DFT results

Calculations on Y3NiGa3Ge2 (space group P-62m) with r2SCAN meta-GGA yield an interband part of Im ε(ω) at a photon energy of 3 eV of 21 and an interband part of Im ε(ω) at a photon energy of 5 eV of 8.2.
Calculations on Ag2HgGeTe2Se2 (space group Fmm2) with r2SCAN+rVV10 yield a crystal density of 6.49 g/cc.
With r2SCAN meta-GGA, we obtain for Na2SnNb3O9 (space group C2/c) (no spin) a crystal density of 5.19 g/cc, a cohesion energy of 5.88 eV atom⁻¹ and a Fermi-level density of states of 0.166 per eV per atom.
Calculations on BaSi7P10 (space group P1) with HSE06 hybrid DFT yield a computed lowest direct bandgap of 1.523 eV.
With r2SCAN+U, we obtain for Mg14NiMnO16 (space group Pmmm) a root-mean-square displacement of Mg along one axis at 0 K of 0.047 Å, a root-mean-square displacement of Ni along one axis at 0 K of 0.037 Å, a root-mean-square displacement of Mn along one axis at 0 K of 0.039 Å and a root-mean-square displacement of O along one axis at 0 K of 0.051 Å.
With r2SCAN meta-GGA, we obtain for LiHf3N4 (space group I4/mmm) a smallest principal plasma frequency ħω_p of 4.13 eV, a middle principal plasma frequency normalised by the highest of 1, an α_sol (flat surface) of 49 %, a −Re(ε)/Im(ε) at a wavelength of 555 nm of 0.00 and a R at 555 nm of 11 %.
Calculations on a (100) slab of paramelaconite (Cu4O3) (a half-occupied layer of Cu termination above Cu2O3) with r2SCAN meta-GGA yield a surface energy σ of 0.99 J m⁻².
With r2SCAN meta-GGA, we obtain for Ti3GaC2 (space group P63/mmc) a bulk elastic modulus of 173 GPa.
Calculations on ordered Rb1.5K0.5Po (space group P-4m2) with PET-MAD-S 1.6 (machine-learned potential) yield an aggregate shear-wave velocity V_S of 1.333 km/s and a Debye temperature derived from elastic moduli of 117.4 K.
With r2SCAN meta-GGA, we obtain for InGa8Al2 (space group C2/m) a real part of the relative permittivity at 633 nm of -31 and an optical dielectric constant (imaginary part, 633 nm) of 37.
With r2SCAN+U+rVV10, we obtain for åkermanite-type Ba2CoGe2O7 a crystal density of 5.07 g/cc and a formation energy with respect to competing phases of -16 meV/atom.
With r2SCAN+U shifted to the HSE06 gap, we obtain for RbKUF6 (space group P-31c) a refractive index extrapolated to infinite wavelength of 1.41, an ε_inf of 2.00, a n at 589 nm of 1.42, a birefringence in the long-wavelength limit of 0.022, a 589 nm birefringence of 0.022 and an Abbe value of 71.
With r2SCAN+rVV10, we obtain for C13H14N4S (space group Pc) a convex hull distance ΔE_hull of 192 meV/atom, a cohesion energy of 4.88 eV atom⁻¹ and a crystal density of 1.41 g/cc.
Calculations on ZnRuO4 (space group Cmmm) with r2SCAN meta-GGA yield an E_form of -1.09 eV atom⁻¹.
With r2SCAN meta-GGA, we obtain for ScAg2In4 (space group P4/mmm) an absorption cross section per unit volume of a small sphere in water from 400 to 700 nm of 13 μm²/μm³ and an absorption cross section per unit volume of a small sphere in water from 700 to 1350 nm of 4.1 μm²/μm³.
With r2SCAN meta-GGA, we obtain for Y4Mg3Cu (space group P4/mmm) an interband part of Im ε(ω) at a photon energy of 3 eV of 9.9 and an interband part of Im ε(ω) at a photon energy of 5 eV of 5.9.
With r2SCAN meta-GGA, we obtain for Ni3PtGa3Al (space group R3) a ⟨V_Bader⟩(Ni) of 13.6 Å3, a ⟨V_Bader⟩(Pt) of 20.3 Å3, a ⟨V_Bader⟩(Ga) of 11.9 Å3 and a ⟨V_Bader⟩(Al) of 6.3 Å3.
With PET-OMAD-S (machine-learned potential), we obtain for TiMoRuIr5 (space group Pmm2) a wavenumber of the lowest-lying optical phonon at the Brillouin zone centre (negative if imaginary) of 114.5 cm-1.
With r2SCAN with HSE06 band edges, we obtain for germanium-site aluminum in ScGeSbO6 (space group P42nm) (growth conditions most conducive to defect formation) (remark: further charges may be stable) a formation energy at the VBM for charge state 0 of 1.68 eV and a formation energy at the VBM for charge state -1 of 2.37 eV.
With r2SCAN meta-GGA, we obtain for ordered Cs2Cd0.5Hg0.5Te2 (space group I222) (remark: doubtful) a reciprocal of the direction-averaged inverse hole effective mass of 1.386 m0.
With r2SCAN+rVV10, we obtain for SiAs4Te7 (space group P-3m1) an elastic modulus c11 of 102 GPa, an elastic modulus c12 of 22.1 GPa, an elastic modulus c13 of 22.5 GPa, an elastic modulus c33 of 38.6 GPa, an elastic modulus c44 of 26.2 GPa and an elastic modulus c14 of 13.0 GPa.
With r2SCAN meta-GGA, we obtain for Y2Co3Si5 (space group C2/c) an elastic modulus c46 of -5.1 GPa.
With r2SCAN+rVV10, we obtain for Ba2CaAl2As4 (space group C2/m) a root-mean-square displacement of barium atoms along a at 298 K of 0.106 Å, an rms vibrational amplitude of Ba in the b direction at 298 K of 0.106 Å, a square root of the c-axis mean-square displacement (MSD) of Ba at 298 K of 0.110 Å, a root-mean-square displacement of calcium atoms along a at 298 K of 0.102 Å, an rms vibrational amplitude of Ca in the b direction at 298 K of 0.094 Å and a square root of the c-axis mean-square displacement (MSD) of Ca at 298 K of 0.096 Å.
Calculations on VNi2Ga on a GaAs(001) substrate with r2SCAN with HSE06 band edges (remark: this method failed its lab check) yield an n-type Schottky barrier of 0.53 eV and a p-type Schottky barrier of 0.69 eV.
Calculations on Nb2FeIr5 (space group Amm2) with r2SCAN + SOC yield a magnetocrystalline anisotropy energy per unit volume of 0.94 MJ/m³ and a magnetic anisotropy energy (MAE) of 0.69 meV per magnetic atom.
Experiment gives Mg10Si3O14(OH)4 (superhydrous B, Pnnm) a formation enthalpy of -9328 kJ/mol (298 K, drop-solution calorimetry). With vdW-DF3-opt2, we obtain for Mg10Si3O14(OH)4 (space group Pnn2) an E_form of -2.66 eV atom⁻¹.
Calculations on Pd4Au7 (space group P-1) with r2SCAN meta-GGA yield a V/N of 16.5 Å^3/atom.
Calculations on 2H-WTe2 (space group P63/mmc) with r2SCAN+rVV10 and r2SCAN yield a band center of the strongest IR absorption of 200 cm-1, an integrated intensity of the strongest infrared absorption band of 117 km/mol, a total intensity of the IR-active modes of 129 km/mol and a highest LO frequency of the IR-active modes of 246 cm-1.
Calculations on Ti5Ge3N (space group P63/mcm) with r2SCAN meta-GGA yield an a-axis plasma energy of 2.2 eV and a c-axis plasma frequency of 3.1 eV.
With r2SCAN meta-GGA, we obtain for Y2ZrRu3 (space group Cmmm) a ⟨V_Bader⟩(Y) of 14.1 Å3, a ⟨V_Bader⟩(Zr) of 13.6 Å3 and a ⟨V_Bader⟩(Ru) of 23.5 Å3.
Calculations on Al2In4N5As (space group Cm) with DFT (PBEsol) yield a ΔE_mix vs. P31m In6N5As and P31m Al6N5As of 32.24 meV/atom.
Calculations on Ga2GeTe (space group I-42d) with r2SCAN+rVV10 yield a ΔE(VB1–VB2) of 0.00 eV.